Simulation summary

Task: estimate the DFT (r2SCAN) result for amorphous Sn63Ga32Zn5 oxide (remark: a learned potential made the glass).
Answer: static dielectric constant 14.040